Crystal; Space group; Case; Functional; Remark; Result
strontium niobium oxynitride; No. 46; -; DFT (r2SCAN); -; "energy above hull (E_hull) 0.0 meV/atom; energy of cohesion 6.29 eV atom⁻¹; calculated density 5.59 g/cc"
BaGe6 contact on 3C-SiC(001); -; -; DFT (r2SCAN); -; interface energy per unit area 1.14 J m⁻²
MoS3; Imma; +1% biaxial strain in the (001) plane; DFT-PBEsol; without LO-TO splitting; highest phonon wavenumber at q = 0 (without LO–TO splitting) 462 cm-1
Cs3LiP2O7; C2221; -; DFT (r2SCAN); -; calculated lowest direct bandgap 5.53 eV
SrPb2MgCl8; P2/m; -; r²SCAN+rVV10 shifted to the HSE06 gap; -; "long-wavelength refractive index 1.87; optical permittivity ε_opt 3.49; refractive index at 589 nm 1.92; Δn(λ → ∞) 0.034; optical anisotropy Δn (589 nm) 0.037; Abbe value 26"
Sc4IrAu2Zn; No. 166; -; DFT (r2SCAN); -; "bare Drude plasma energy 4.53 eV; lowest bare plasma energy over all polarisations 4.14 eV; ħω of the lowest plasmon 12.62 eV; localized surface plasmon resonance quality factor −ε_1/ε_2 at 633 nm 0.22; absorptance averaged over the solar spectrum in the opaque limit 42 %; visible transmittance T_vis at a film thickness of 10 nm 41 %"
CaPdCuAl; No. 160; -; DFT (r2SCAN); -; "mean atoms-in-molecules (AIM) charge on Ca 1.42 e; mean atoms-in-molecules (AIM) charge on Pd -1.95 e; mean atoms-in-molecules (AIM) charge on Cu -0.87 e; mean atoms-in-molecules (AIM) charge on Al 1.40 e"
wolframite indium tantalate; No. 13; shear strain of +4.5% between the [100] and [010] directions; DFT-PBEsol; -; "lowest Γ-point phonon frequency excluding acoustic modes (imaginary reported as negative) 104.0 cm-1; ε_∞ (isotropic average) 4.939; long-wavelength index of refraction (isotropic average) 2.222"
ScTi2W; No. 225; -; DFT (r2SCAN); -; net magnetization 0.00 Bohr magnetons per atom
Zn4Pd2GaAl; No. 187; -; DFT (r2SCAN); -; E_f -0.38 eV atom⁻¹
RhSbS3; No. 62; for T = 600 K; DFT (r2SCAN); -; "cubic-to-harmonic force ratio in percent at classical thermal displacements 22; 4ph percentage of the scattering rate of heat-carrying modes 14; percentage contribution of tunneling to thermal conductivity 8"
Hf3Zr3PtLi; R3; -; DFT (r2SCAN); -; calculated E_g 0.00 eV
CsBiS2; No. 160; -; HLE16; -; "ε_∞ (isotropic average) 5.953; long-wavelength index of refraction (isotropic average) 2.440"
Sr4Sn4O11; No. 1; mobile holes (h⁺); HSE06+SOC; -; "largest ratio of power factor to scattering time at 300 K 6.7 ×10¹⁰ W/(m K² s); largest ratio of power factor to scattering time at 600 K 13 ×10¹⁰ W/(m K² s); largest ratio of power factor to scattering time at 900 K 19 ×10¹⁰ W/(m K² s)"
Hf4AgGaN2; No. 187; -; DFT-PBEsol; -; "lowest Γ-point phonon frequency excluding acoustic modes (imaginary reported as negative) 46.39 cm-1; phonon-limited in-plane resistivity ρ_ab at 300 K 27.37 μΩ·cm; phonon-limited electrical resistivity ρ_c at 300 K 58.21 μΩ·cm; mean free path of electrons at 300 K 5.956 nm"
SrMgNiZn2; No. 44; -; DFT (r2SCAN); -; "plasma energy ħω_p 5.12 eV; RMS Fermi velocity 6.26 ×10⁵ m/s; ρ_0 × λ 12.9 ×10⁻¹⁶ Ω m²; minimum plasma energy ħω_p 4.65 eV; highest plasma frequency ω_p in any direction 5.54 eV; best-axis ρλ 10.7 ×10⁻¹⁶ Ω m²"